First-principles data

[r2SCAN, intrinsic part, bands filled at 300 K] Pd3Ag6Au2 in P-1: unconventional spin Hall conductivity (r²SCAN, spin polarisation along the spin flow) = 132 ħ/e S/cm, r2SCAN SHC = 375 ħ/e S/cm
[r²SCAN] In2Ga3NAs4 in R3m: frequency of the lowest Γ-point optical mode (negative values denote imaginary frequencies) = 36.91 cm-1
[r²SCAN] Sr2Ni4ZnGe3 in P-4m2: ωp = 4.23 eV, rms electron group velocity at EF = 4.33 ×10⁵ m/s, λ × ρ0 = 12.8 ×10⁻¹⁶ Ω m², min. plasma freq. = 3.32 eV, largest principal value of ωp = 4.62 eV, resistivity–mean free path product along the best axis = 10.4 ×10⁻¹⁶ Ω m²
[PBE0] MgO in Fm-3m, B-N pair (BMg–NO) (remark: B_Mg–N_O(+4) has rearranged away from the named sites; B_Mg–N_O(+4) may not be converged): metastable (4+/3+) charge transition level above the VBM = 1.74 eV
[r²SCAN] ordered Hf0.75Zr0.25O2 in P-1: highest phonon frequency ω_max = 803 cm-1, zone-center wavenumber νLO of the highest longitudinal mode = 803 cm-1, average phonon frequency = 370 cm-1, θD (from mean phonon frequency) = 710 K, largest gap in the vibrational density of states (VDOS) = 0 cm-1, zero-point energy (ZPE) = 68.9 meV per atom
[r²SCAN] ZnBi2O6 in P-31m, (10-11) surface, 9.7 Å film: calculated minimum direct band gap = 0.483 eV; vs measured: bulk ZnBi2O6 (P42/mnm): optical gap = 1.7 eV (diffuse reflectance)
[r2SCAN+rVV10, for one domain at 0 K] ordered MnTe0.5S0.5 in Pmn21: magnitude of the longitudinal piezoelectric coefficient d33 along c = 10.5 pC/N
[r²SCAN] KScHBP2O9 in P-1: principal EFG component Vzz at the B site = 0.31 ×10²¹ V/m², asymmetry parameter η of the B EFG tensor = 0.22, modulus of the boron nuclear quadrupole coupling e²Qq/h = 0.306 MHz, highest NQR transition frequency for B = 0.154 MHz
[r²SCAN] AgAu in Pmmn: electronic DOS at the Fermi energy = 0.27 per eV per atom
[r²SCAN] Nb3VC2P2 in P3m1: ε″ (interband, 3 eV) = 15, ε″ (interband, 5 eV) = 11
[r²SCAN] Y5SnGe2 in I4/mcm: mean atomic spin moment of tin including its induced spin density = 0.05 μ_B
[r²SCAN] Ca2Zn2As3 in C2/m, at 300 K: median mean free path of heat carriers = 20 nm, median group velocity of heat-carrying phonons = 2.4 km s⁻¹, median τ of heat-carrying phonons = 8.3 ps
[r²SCAN] SrCu6As2 in P4/mmm: closest Cu–As contact distance = 2.41 Å, dNN(Cu–Cu) = 2.49 Å, closest Sr–As contact distance = 3.31 Å
[r2SCAN+D4+SOC] Au5Cu4Ga2 in C2/m, (100) surface plane, 8.5 Å film: density of states within about 0.2 eV of the Fermi energy = 0.281 states/eV per atom
[r2SCAN+rVV10] Cmcm ZrSi2(010) on Fm-3m ThSe(100): work of interfacial separation = 2.18 J m⁻², shortest film–substrate distance = 2.80 Å, ΔΦ (ZrSi2 relative to ThSe) = 2.39 eV
[r2SCAN+rVV10] ThCu2P2 in P-3m1, (10-11) surface: specific surface energy = 0.9 J m⁻²